Simulation summary

formula; symmetry; case; theory; share of the lattice thermal conductivity that is tunnelling between modes at 300 K by the Boltzmann equation in r2SCAN, with one element's mass changed [%]; share of the heat-carrying phonons' scattering that is by four-phonon collisions at 300 K by the Boltzmann equation in r2SCAN, with one element's mass changed [%]; free path beyond which half of the heat is carried at 300 K by the Boltzmann equation in r2SCAN, with one element's mass changed [nm]; lattice thermal conductivity along a at 300 K by the Boltzmann equation in r2SCAN, with one element's mass changed [W/(m K)]; lattice thermal conductivity along b at 300 K by the Boltzmann equation in r2SCAN, with one element's mass changed [W/(m K)]; lattice thermal conductivity along c at 300 K by the Boltzmann equation in r2SCAN, with one element's mass changed [W/(m K)]
barium indium phosphide Ba₃In₂P₄; C2/c, monoclinic; temperature: 300, mass of: Ba, mass: 40.1; Boltzmann equation in r2SCAN+rVV10, with Ba's mass set to 40.1; 10.11; 7.2; 42.1; 2.02; 2.09; 1.87
AgAlTe2; I-42d; temperature: 300, mass of: Ag, mass: 63.5; Boltzmann equation in r2SCAN, with Ag's mass set to 63.5; 4.00; 27.0; 59.7; 2.43; 2.43; 2.17
manganese aluminum silicide MnAlSi; I4mm, tetragonal; temperature: 300, grain: 20, mass of: Al, mass: 10.8; Boltzmann equation in r2SCAN, with Al's mass set to 10.8; 0.00; 4.0; 49.2; 43.22; 43.22; 34.79
Al₂GeSe; P-4m2, tetragonal; temperature: 300, mass of: Se, mass: 160.0; Boltzmann equation in r2SCAN, with Se's mass set to 160; 0.19; 8.7; 238.7; 21.56; 21.56; 18.87
Mg3WN4; Pmn21; temperature: 300, grain: 20, mass of: W, mass: 24.3; Boltzmann equation in r2SCAN, with W's mass set to 24.3; 0.73; 2.9; 137.1; 44.43; 40.09; 47.27